DFT results

1. NaMg2Si3O8(OH) (P-1): r²SCAN unit cell volume (32 atoms) 328.6 Å³, volume per atom 10.27 Å³
2. Sc2PdSn (Fm-3m): GGA-PBEsol unit cell volume 314.2 Å³, number of atoms in the cell 16
3. MoNiAl2 (P4/mmm): HSE unit cell volume (4 atoms) 53.75 Å³, volume per atom 13.44 Å³
4. CrCu4Sn (F-43m): r²SCAN unit cell volume (24 atoms) 331.4 Å³
5. TaNb5S6 (P-31m): HSE unit cell volume 182.6 Å³, number of atoms in the cell 12, volume per atom 15.22 Å³
6. HfCu4Zn (F-43m): OFR2 unit cell volume (24 atoms) 316.0 Å³
7. MgZrF6 (R-3): r²SCAN0 unit cell volume (hexagonal axes) 373.2 Å³, number of formula units Z 3, volume per atom 15.55 Å³
8. NaNi2MnO6 (C2): r²SCAN+U unit cell volume 234.2 Å³, number of formula units Z 2